Simulation summary

We ran DFT (r2SCAN) on Mg5ZnSb2As2 (P3m1) and found that its net moment is 0.00 μB per atom.
When the 99Ru Mössbauer parameters of La5RuTe4 (I4/m) is calculated with r2SCAN+rVV10, the isomer shift against Ru metal (Ru) is 0.49 mm/s, the quadrupole coupling (Ru) is -2.47 mm/s, the field gradient Vzz (Ru) is -31.9 ×10²¹ V/m² and the field gradient's asymmetry (Ru) is 0.00.
We ran rVV10 on Pt3SSe3Te2 (P3m1) and found that its bulk modulus is 50 GPa.
When GaAlNBi (Pmn21) (+2.4% biaxial strain in the (010) plane) is calculated with r2SCAN+D3(BJ), the volume is 20.4 Å³ per atom.
When Rb2In2PbSn (P4mm) is calculated with HISS, the elastic constant C44 is 5.64 GPa, the Poisson's ratio (Hill average) is 0.289, the longitudinal speed of sound in a polycrystal is 2.316 km/s, the transverse speed of sound in a polycrystal is 1.261 km/s and the elastic Debye temperature is 126.2 K.
When the (131) surface of Sc2WC3 (C2/m) is calculated with DFT (r2SCAN), the work function is 3.99 eV.
We ran HSE06 with spin–orbit coupling on K2AgSb (Cmcm) and found that its undoped conductivity over relaxation time (a, 900 K) is 0.00016 ×10¹⁸ per Ω m s, its undoped conductivity over relaxation time (b, 900 K) is 0.00016 ×10¹⁸ per Ω m s and its undoped conductivity over relaxation time (c, 900 K) is 0.00061 ×10¹⁸ per Ω m s.
We ran DFT (r2SCAN) on the (100) surface of Ca2PdAuAl4 (Amm2) (terminated by half a layer of Al over Al and CaPd) and found that its work function is 3.94 eV.